When WV₂CrBi₂O₁₄ (P1̄) is calculated with r2SCAN+rVV10, the bulk modulus K is 67 GPa.
When Cd₂PbCl₆ (P3̄1m) is calculated with r2SCAN+rVV10, the bulk modulus K is 40 GPa.
When C₂₄H₂₀BNa (I4̄2m) is calculated with r2SCAN+rVV10, the bulk modulus K is 12 GPa.
When ZnCo₄ (I4/m) is calculated with r2SCAN, the bulk modulus K is 187 GPa.
We ran r2SCAN on Ni₃La₂Si₆ (Cmmm) and found that its bulk modulus K is 125 GPa.
When Sn₆InRh₄ (I4̄2m) is calculated with r2SCAN, the bulk modulus K is 114 GPa.
When Ta4Ga2CN (P-3m1) is calculated with r2SCAN, the bulk modulus K is 223 GPa.
We ran r2SCAN on In₃Sr₄Ge (Pmm2) and found that its bulk modulus K is 32 GPa.
We ran r2SCAN on Pt2In2O7 (Fd-3m) and found that its bulk modulus K is 222 GPa.
We ran r2SCAN on Ag₃La₂Ca (P4/mmm) and found that its bulk modulus K is 47 GPa.
We ran r2SCAN on Sc₅NSe₄ (I4/m) and found that its bulk modulus K is 86 GPa.
When BiY₆As₂Te₃ (C2/m) is calculated with r2SCAN+rVV10, the bulk modulus K is 69 GPa.
When IrMgKH₆ (P312) is calculated with r2SCAN, the bulk modulus K is 34 GPa.
When RhCu₃F₉ (Cc) is calculated with r2SCAN, the bulk modulus K is 40 GPa.
When CrAuS₄ (P2/m) is calculated with r2SCAN, the bulk modulus K is 53 GPa.
When C₁₂H₁₂Na₂O₁₄Rb₂ (P1̄) is calculated with r2SCAN+rVV10, the bulk modulus K is 23 GPa.